Computed values

TaRuSb(110) deposited on CuInS2(110) | r²SCAN+rVV10 | work of separation 2.04 J/m² | shortest distance across 2.36 Å | interface dipole -0.700 eV
Pnma La2TiO5(100) on P4mm BaTiO3(100), fit 3 | r²SCAN+rVV10 | work of separation 2.26 J/m² | shortest distance across 1.75 Å | interface dipole 0.0149 eV
Hf5Ge3(10-10) deposited on HfSiO4(101) | r²SCAN+rVV10 (remark: this method failed a lab check: work of separation) | work of separation 2.17 J/m²
WS2(0001) deposited on AlGaAs2(112) [zincblende (110)] | r²SCAN+rVV10 | work of separation 0.25 J/m² | shortest distance across 3.41 Å | interface dipole 0.04 eV
PbSe(110) deposited on Lu2O3(110) | r²SCAN+rVV10 | work of separation 0.774 J/m² | shortest distance across 2.27 Å | interface dipole 0.938 eV
ilmenite-structured MgTiO3(0001)/Mo(110) interface | r²SCAN+rVV10 (remark: this method failed a lab check: a work of adhesion's change between two substrates) | work of separation 1.56 J/m² | work of adhesion (at most twice the metal's surface energy) 1.56 J/m² | contact angle 123 degrees
Cu3Au(100) deposited on ZnAs(100) | r²SCAN+rVV10 (remark: this method failed a lab check: work of separation) | work of separation 1.91 J/m²
Pm-3n Mo3Ga(111) on P-3m1 HfS2(0001) | r²SCAN+rVV10 (remark: this method failed a lab check: work of separation) | work of separation 1.75 J/m²
K2MgH4(001) deposited on CsH(100) | r²SCAN+rVV10 | work of separation 0.16 J/m² | shortest distance across 3.01 Å | interface dipole 0.31 eV
rhombohedral GeTe(11-20) deposited on Gd2O3(110) | r²SCAN+rVV10 | work of separation 0.80 J/m² | shortest distance across 1.85 Å | interface dipole 2.07 eV
Co2MnGa(100) deposited on PtP2(100) | r²SCAN+rVV10 (remark: this method failed a lab check: work of separation) | work of separation 4.16 J/m²
Im-3m W(110) on Pm-3m CuAu3(110) | r²SCAN+rVV10 | work of separation 3.94 J/m² | shortest distance across 2.62 Å | contact potential -0.321 eV
Sc2S3(001) deposited on tetragonal HfO2(100) | r²SCAN+rVV10 | work of separation 1.42 J/m² | shortest distance across 2.11 Å | interface dipole 1.20 eV
fluorite-structured CdF2(110)/RuAl(110) interface | r²SCAN+rVV10 (remark: this method failed its lab check) | work of separation 1.46 J/m² | work of adhesion (at most twice the metal's surface energy) 1.46 J/m² | contact angle 117 degrees
P63/mmc Ho(10-10) on F-43m ZnS(100) | r²SCAN+rVV10 (remark: this method failed a lab check: work of separation) | work of separation 2.81 J/m²
Nb4AlC3(0001) deposited on Sb(0001) | r²SCAN+rVV10 | work of separation 1.95 J/m² | shortest distance across 2.73 Å | contact potential 0.319 eV